| Compound | Space group | Method | Net magnetic moment [μB per atom] |
|---|---|---|---|
| Co3NiSiP7 | P1 | r²SCAN | 0.00 |
| PdGeTeO$_6$ | P312 | HSE06 | 0.00 |
| zinc nitride fluoride (Zn$_2$NF) | Pna2$_1$ | r²SCAN | 0.00 |
| LiCu$_2$VO$_4$ | I$\bar{4}$2m | r²SCAN | 0.00 |